Zr5Sn [#65] / DFT (PBEsol) / cell volume V (12 atoms): 261.9 Å³
WAg [#65] / PET-MAD-S 1.6 (machine-learned potential) / cell volume V (4 atoms): 65.73 Å³ / volume per atom: 16.43 Å³
LaCoI [P-3m1] / r2SCAN+rVV10 / cell volume V (Z = 2): 176.6 Å³
Ti3RuGa2Ge3 [#1] / r2SCAN meta-GGA / cell volume V: 1171 Å³ / number of atoms in the cell: 72